Calculated properties

Compound & Space group & Method & Result \\
\hline
cubic O6 Pb1 Sr1 Ta2 & Fm-3m & DFT (PBE) & unit cell volume 540.6 Å³; number of atoms in the cell 40; volume per atom 13.52 Å³ \\
tetragonal Cu1 Na1 Te1 & P4/nmm & PBE+SOC & unit-cell volume (Z = 2) 138.9 Å³ \\
trigonal Fr1 K2 O8 P2 Yb1 & P-3m1 & r2SCAN meta-GGA & unit cell volume 221.3 Å³; number of atoms in the cell 14 \\
hexagonal Au2 Mg1 Sc1 Si2 & P-6m2 & DFT (PBEsol) & unit-cell volume (6 atoms) 103.0 Å³ \\
trigonal As2 Hf3 Sb2 Zr1 & P-3m1 & DFT (PBEsol) & cell volume 340.1 Å³; number of formula units Z 2 \\
orthorhombic Ca1 Cd2 Cl6 & Pnnm & r2SCAN meta-GGA & volume of the conventional unit cell 466.6 Å³; number of atoms in the cell 18 \\
tetragonal Be4 C1 Ni2 & I4/mmm & r2SCAN meta-GGA & volume of the unit cell 115.2 Å³; number of formula units Z 2; volume per atom 8.230 Å³ \\
hexagonal Al3 Pd1 Sc3 Si2 & P-62m & r2SCAN+rVV10 & unit cell volume (9 atoms) 152.6 Å³ \\
tetragonal Ag1 In1 O4 Zn2 & I-42m & r2SCAN+rVV10 & unit cell volume 217.9 Å³; number of formula units Z 2 \\
rhombohedral Be2 Cu2 Ge1 O5 & R-3m & r2SCAN meta-GGA & cell volume (hexagonal axes) 330.0 Å³; number of formula units Z 3; volume per atom 11.00 Å³ \\
rhombohedral Cl6 Li1 Nb1 & R-3 & DFT (PBE) & unit cell volume (hexagonal axes, 24 atoms) 596.5 Å³; volume per atom 24.85 Å³ \\
monoclinic Lu1 Nb2 O8 Y1 & Cm & r2SCAN+D3(BJ)-ATM & unit cell volume (Z = 2) 359.1 Å³ \\
Cr8B & Cmcm & r2SCAN meta-GGA & unit cell volume 425.9 Å³; number of formula units Z 4 \\
Cu3HgZn2GaSiTe8 & P-4 & HSE06 hybrid DFT & volume of the conventional unit cell (16 atoms) 453.4 Å³ \\
tetragonal B1 In6 N8 Sc1 & P-42m & DFT (PBEsol) & unit cell volume (16 atoms) 219.6 Å³; volume per atom 13.72 Å³ \\
monoclinic Sb1 Se2 Te1 Tl3 & Cm & r2SCAN+rVV10 & unit cell volume 444.1 Å³; number of formula units Z 2 \\
cubic Ba1 In1 Mg1 Sr1 & F-43m & r2SCAN+D3(BJ) & volume of the unit cell 581.3 Å³; number of atoms in the cell 16; volume per atom 36.33 Å³ \\
triclinic Ag2 Au4 Pt9 & P-1 & DFT (PBEsol) & cell volume V 234.6 Å³; number of atoms in the cell 15 \\
monoclinic Cu3 In2 O6 Sc1 & C2/m & DFT (PBE) & cell volume V 333.9 Å³; number of formula units Z 2 \\
monoclinic As1 Au4 P2 Pb2 Sb1 & Cm & PET-MAD-S 1.6 (machine-learned potential) & conventional cell volume 490.0 Å³; number of atoms in the cell 20 \\
Ba3Zn2S5 & P21/m & r2SCAN meta-GGA & volume of the unit cell 527.0 Å³; number of atoms in the cell 20; volume per atom 26.35 Å³ \\
orthorhombic Cu1 Fe1 O6 Pb2 Sr2 & Pmc21 & r2SCAN+U & volume of the conventional unit cell (24 atoms) 374.9 Å³ \\
hexagonal Al2 Ba1 Zn3 & P6/mmm & r2SCAN meta-GGA & unit cell volume (6 atoms) 122.2 Å³ \\
tetragonal Ag1 Al5 Mn4 & P4/mmm & PET-OMat-S (machine-learned potential) & unit-cell volume 139.1 Å³; number of atoms in the cell 10; volume per atom 13.91 Å³ \\